DFT results

Formula  Space group  Theory  Remark  Net magnetic moment [μB per formula unit]
Ir2In2B  Immm  r2SCAN meta-GGA  -  0.00
Ag8Al7HfTe16  I-4  DFT (PBEsol)  the magnetic order is undecided  0.98
Pt2NiAgCo8  P2/m  DFT (PBEsol)  another spin order may be lower  15.03
WVO4  Pbcn  WC  not the ground state  2.17
Co2NiPt  P4/mmm  r2SCAN meta-GGA  -  5.14
ZnGa2GeN4  Pmn21  HSE06 hybrid DFT  -  0.00
YPd6Cd5  P2/m  r2SCAN meta-GGA  -  0.00
Pr2Ni17  P63/mmc  r2SCAN meta-GGA  4f moments left out  9.01
Ni3OsIr2Pt2  P4/nmm  r2SCAN meta-GGA  the magnetic order is undecided  3.27
Nb4P3N  R-3m  r2SCAN+rVV10  -  0.00
MnSn3O8  P21/c  r2SCAN+rVV10  -  0.00
Cs2Sn2O3  Pmn21  r2SCAN+rVV10  -  0.00
Ni2AlSi  Fm-3m  r2SCAN meta-GGA  -  0.00
Li2Cu2SiTe3Se  Cm  r2SCAN meta-GGA  -  0.00
Ti2Ir2ZnSn2  R3m  r2SCAN meta-GGA  -  0.00
Ti12Zn3Sb  Pmmm  r2SCAN meta-GGA  -  0.00
Y2MgAl3  R-3m  DFT (PBEsol)  -  0.00
Ni2WO6  C2/c  r2SCAN+U  the magnetic order is undecided  0.00
Cs3GeI3Br2  Pmm2  r2SCAN+rVV10  -  0.00
PbHgZn5In8Se20  I-4  r2SCAN+rVV10  -  0.00
Cu3Ga  Fm-3m  r2SCAN meta-GGA  -  0.00
Bi2PtO6  P-31c  r2SCAN+rVV10  -  0.00
(BF3)(PF3)  P213  r2SCAN+rVV10  -  0.00
Ba2Ru2ZnSb4  P2/m  r2SCAN meta-GGA  -  0.00